Cs2CdBr in Cmcm / optB88-vdW / average volume per atom 52.0 Å^3/atom
cubic CuAu3(100)/monoclinic Al2O3(100) stack / r2SCAN+rVV10 (remark: this method failed a lab check: work of separation) / work of separation (WoS) 0.659 J m-2